First-principles data

Formula & Symmetry & Functional & Result \\
\hline
YBO$_{3}$ & R32 & DFT (r2SCAN) & unit cell volume (hexagonal axes, 15 atoms) 179.2 Å³ \\
Zr$_{2}$CoAgF$_{11}$ & P$\bar{1}$ & PBE+U & unit cell volume 229.2 Å³; number of formula units Z 1 \\
tetragonal CeC$_{2}$ & I4/mmm & r²SCANh & unit cell volume 97.20 Å³; number of atoms in the cell 6 \\
4H-SnS2 & P63mc & PBE+D3(BJ) & cell volume 135.0 Å³; number of formula units Z 2; volume per atom 22.50 Å³ \\
AlIn2Ga3PAs5 & R3 & PET-OMat-S (machine-learned potential) & unit cell volume (hexagonal axes, Z = 3) 903.3 Å³ \\
MgZnSi2P4 & I-4 & hybrid DFT (HSE06) & unit-cell volume 318.4 Å³; number of atoms in the cell 16 \\
FeAl2B2 & P4/mbm & DFT (r2SCAN) & unit cell volume 95.00 Å³; number of formula units Z 2 \\
Co$_{4}$Mn$_{4}$SiP$_{3}$ & Pm & DFT (r2SCAN) & cell volume (Z = 1) 137.6 Å³; volume per atom 11.47 Å³ \\
Sn$_{12}$RaTe$_{13}$ & R$\bar{3}$ & r²SCAN+rVV10 & cell volume (hexagonal axes, 78 atoms) 2571 Å³ \\
tetragonal TiBaO$_{3}$ & - & WC & unit-cell volume 63.78 Å³; number of atoms in the cell 5; volume per atom 12.76 Å³ \\
Mo$_{2}$Ta$_{2}$O$_{11}$ & R$\bar{3}$m & r²SCAN+rVV10 & conventional cell volume (hexagonal axes, 45 atoms) 686.2 Å³ \\
C54 TiSi2 & Fddd & rev-vdW-DF2 & volume of the conventional unit cell 338.4 Å³; number of atoms in the cell 24 \\
ZnHg3SeTe3 & R3m & DFT (r2SCAN) & volume of the unit cell (hexagonal axes) 773.4 Å³; number of formula units Z 3; volume per atom 32.23 Å³ \\
Hg$_{6}$CdS$_{7}$ & R3m & DFT (PBEsol) & unit cell volume (hexagonal axes) 1061 Å³; number of formula units Z 3 \\
Tb$_4$AgGa$_{12}$ & Im$\bar{3}$m & DFT (r2SCAN) & conventional cell volume 644.6 Å³; number of formula units Z 2 \\
ST12 Si & - & Tersoff (force field) & unit-cell volume (12 atoms) 229.6 Å³ \\
AgInO & Cmme & DFT (PBEsol) & cell volume V 214.3 Å³; number of atoms in the cell 12 \\
TaZnSi$_{2}$N$_{4}$ & P$\bar{6}$m2 & DFT (r2SCAN) & volume of the conventional unit cell (Z = 1) 92.16 Å³ \\
In$_{3}$ZnPTe$_{4}$ & P1 & PET-OMat-S+D3(BJ) (machine-learned potential) & unit-cell volume (9 atoms) 280.3 Å³; volume per atom 31.15 Å³ \\
PrRhSi & P213 & DFT (r2SCAN) & unit-cell volume 255.1 Å³; number of formula units Z 4; volume per atom 21.26 Å³ \\
Ta3HgN & Cmcm & MACE-MPA-0 (machine-learned potential) & cell volume V 311.6 Å³; number of formula units Z 4; volume per atom 15.58 Å³ \\
IrTlTe$_{2}$ & P$\bar{3}$m1 & LDA+SOC & unit cell volume 103.7 Å³; number of atoms in the cell 4 \\
Li4Mn3CrO8 & C2/m & r²SCAN+U & volume of the unit cell 289.9 Å³; number of formula units Z 2 \\
tetragonal rutile VO$_{2}$ & - & DFT (PBE) & unit cell volume (Z = 2) 59.31 Å³ \\